Crystal & Space group & System & Theory & Result \\
\hline
Pb$_{4}$S$_{2}$SeTe & I-4m2 & at p = 1.5 GPa & MS-B86bl & calculated electronic band gap 0.18 eV \\
K$_{4}$U$_{3}$Se$_{9}$ & P321 & - & r2SCAN+rVV10 & max. atomic moment 1.96 μ_B; μ$_{0M}$ 0.00 T; energetic preference for ferromagnetism over the lowest-lying alternative ordering -6 meV per magnetic atom \\
Ca$_{5}$Mg$_{2}$Zn$_{2}$Ga & P4/mbm & - & r2SCAN & reflectivity for light of wavelength 450 nm 60 %; reflectivity for light of wavelength 550 nm 60 %; reflectivity for light of wavelength 633 nm 65 %; reflectivity for light of wavelength 650 nm 67 % \\
C$_{6}$H$_{10}$O$_{6}$ & C2 & at p = 2 GPa & optB86b-vdW & calculated minimum direct band gap 4.117 eV \\